DFT results

Compound & System & Method & Quadrupole splitting (QS) at the Au site [mm/s] \\
\hline
cubic antiperovskite AuRb3O & Au-197 Mossbauer data & r2SCAN+rVV10 & 0.00 \\